ordered Mg0.75Hg0.25Se (P-43m); phonons at Γ and the response to a field (r2SCAN+rVV10); static dielectric constant used in AMSET 9.2; effective polar-optical-phonon (POP) energy 21 meV
ordered Hg0.4Cd0.4Zn0.2Te (I-4m2); phonons at Γ and the response to a field (r2SCAN+rVV10); static dielectric constant used in AMSET 14.7; effective polar-optical-phonon (POP) energy 15 meV
thallium indium disulfide-III, temperature: 600, bands: hse06, carriers: electrons, doping: 19; phonons at Γ and the response to a field (r2SCAN); static dielectric constant used in AMSET 38.1; effective polar-optical-phonon (POP) energy 27 meV